Q: What does DFT-r2SCAN give for NaGaGeO4 (space group I-4)?
A: The unit cell volume (Z = 2) is 199.7 Å³.

Task: estimate the DFT-r2SCAN result for trigonal SrMgAg₂Zn₂ (space group P3̄m1, No. 164).
Answer: cell volume V 130.1 Å³ and number of atoms in the cell 6

Q: What does PBEsol+U give for half-Heusler ErNiBi (space group F4̄3m, No. 216)?
A: The unit cell volume is 256.2 Å³ and the number of atoms in the cell is 12.

Q: What does DFT-PBEsol give for rhombohedral Zr₂Si₃C₅ (space group R3m, No. 160)?
A: The volume of the conventional unit cell (hexagonal axes) is 376.8 Å³, the number of formula units Z is 3 and the volume per atom is 12.56 Å³.

Task: estimate the DFT-r2SCAN result for tetragonal K₂PdBr₄ (space group P4/mmm, No. 123).
Answer: conventional cell volume 238.0 Å³ and number of formula units Z 1

Task: estimate the DFT-PBE result for trigonal HfZrGeO₆ (space group P3m1, No. 156).
Answer: volume of the unit cell 94.77 Å³ and number of atoms in the cell 9

Task: estimate the DFT-PBEsol result for hexagonal KLuO₂ (space group P6₃/mmc, No. 194).
Answer: unit cell volume 120.4 Å³, number of atoms in the cell 8 and volume per atom 15.05 Å³

Task: estimate the r2SCAN+rVV10 result for tetragonal VNi₁₂Ge₃ (space group P4/mmm, No. 123).
Answer: conventional cell volume 174.1 Å³ and number of atoms in the cell 16